DFT results

crystal; symmetry; theory; formation enthalpy [eV atom⁻¹]
CsLaP4O12; P21; r2SCAN; -2.6